Computed values

intermetallic CsPdSn4 (No. 140) by r²SCAN → unit cell volume (Z = 4) 797.5 Å³
nickel aluminum oxide (Ni2AlO4) (No. 227) by PBE+U → conventional cell volume 553.8 Å³, number of formula units Z 8, volume per atom 9.890 Å³
tantalum molybdenum rhenium sulfide (TaMo2ReS8) (No. 187) by PBE+D3(BJ) → conventional cell volume (12 atoms) 211.4 Å³
intermetallic AgCu2Sn (No. 99) by r2SCAN-L → unit cell volume (Z = 1) 66.52 Å³